Computed values

We ran DFT (PBEsol) on Ru3CoAl4 (space group Cmmm) and found that its unit cell volume (Z = 2) is 204.1 Å³.

When VCuCd2 (space group P4/mmm) is calculated with MACE-MPA-0 (machine-learned potential), the cell volume V (Z = 1) is 69.32 Å³.

We ran r²SCAN+rVV10 on HfTaMoSe6 (space group P3) and found that its unit-cell volume is 620.7 Å³, its number of atoms in the cell is 27 and its volume per atom is 22.99 Å³.

We ran r2SCAN meta-GGA on BaCu2GeS4 (space group P3121) and found that its unit-cell volume (24 atoms) is 519.1 Å³.

We ran r2SCAN meta-GGA on Li2PtH4 (space group I4/mmm) and found that its unit cell volume (28 atoms) is 268.5 Å³ and its volume per atom is 9.590 Å³.

We ran SevenNet-0 (machine-learned potential) on CrVO4 (space group I4_1md) and found that its volume of the unit cell is 248.7 Å³ and its number of atoms in the cell is 24.

We ran r2SCAN meta-GGA on Mg3ZnO4 (space group Pmm2) and found that its volume of the unit cell (8 atoms) is 88.37 Å³.

When Sc3AlBr3 (space group Pm-3m) is calculated with DFT (PBEsol), the volume of the unit cell (Z = 1) is 162.5 Å³.

We ran DFT (PBE) on BaBe2P2 (space group Pnma) and found that its cell volume V is 357.2 Å³ and its number of atoms in the cell is 20.

We ran revPBE+D3(BJ) on MgAgZnSn (space group F-43m) and found that its volume of the unit cell (Z = 4) is 301.1 Å³ and its volume per atom is 18.82 Å³.

We ran PET-OMat-S (machine-learned potential) on Hf4ZrCo5 (space group P4/mmm) and found that its cell volume V is 158.4 Å³ and its number of atoms in the cell is 10.

When C12Cl8N4S2 (space group C2/m) is calculated with r²SCAN+D3(BJ), the unit-cell volume is 868.9 Å³, the number of atoms in the cell is 52 and the volume per atom is 16.71 Å³.